DFT results

CsK3AuCl3 in Pm-3m, +1.5% biaxial strain in the (111) plane
functional: LDA
theoretical E_g^dir: 3.914 eV

Co2SeO3Cl2 in P2_1/m
functional: r2SCAN+U+rVV10
formation energy per atom: -1.05 eV per atom

W5HfTa4 in P4/mmm
functional: r²SCAN
formation energy per atom: -0.03 eV per atom

Np2CaRb3O9 in P-3m1
functional: r²SCAN
theoretical energy gap including spin-orbit interaction: 0.00 eV

Sc2Ga3Al in Fmmm
functional: r²SCAN
density of states at the Fermi energy: 0.36 per eV per atom

RbCl in Fm-3m, same cell size and shape as KCl
functional: SevenNet-0 (machine-learned potential)
C11: 59.95 GPa
C12: 5.18 GPa
C44: 0.05 GPa
experiment: unstrained RbCl (Fm-3m): C11 = 36.1 GPa (single crystal, 300 K), C12 = 6.2 GPa (single crystal, 300 K), C44 = 4.7 GPa (single crystal, 300 K)

Au2GeS3 in Cmc21
functional: r2SCAN+rVV10 and r2SCAN
mean LO phonon frequency ω_LO: 32 meV

maricite-type VMgAgO4, valence-band holes
functional: r2SCAN with spin–orbit coupling
thermopower S with 1e+18 carriers/cm³ at 600 K: 825 uV/K
thermopower S with 1e+19 carriers/cm³ at 600 K: 627 uV/K
thermopower S with 1e+20 carriers/cm³ at 600 K: 429 uV/K
thermopower S with 1e+21 carriers/cm³ at 600 K: 231 uV/K

Sc4Ba4As3P in I4mm
functional: GGA-PBEsol
D(E) averaged from about 0.4 eV below to about 0.4 eV above E_F: 1.070 states/eV per atom
G_Hill: 13.49 GPa
Young's modulus E in the Hill approximation: 34.17 GPa
maximum zone-centre phonon frequency ω_max of the modelled cell: 297.5 1/cm
mixing energy relative to BaScAs and BaScP in the P4/nmm structure: 1.273 meV/atom
Voigt-Reuss-Hill Poisson ratio ν_VRH: 0.267

VEuO4, (001)-oriented film, ~11 Å thick, outermost O replaced by Se
functional: HSEsol
remark: doubtful: the run may have ended in a false, metastable or unconverged electronic or spin state
theoretical band gap: 0.00 eV

ordered Hf2Se0.5S0.5 in P-6m2
functional: r²SCAN
second-order elastic constant C11: 202 GPa
second-order elastic constant C12: 84.3 GPa
second-order elastic constant C13: 86.1 GPa
second-order elastic constant C33: 280 GPa
second-order elastic constant C44: 101 GPa

Ga3Mo2Ta7 (1 0 1) surface in P4_2/mmc
functional: r²SCAN
specific surface energy: 2.41 J m-2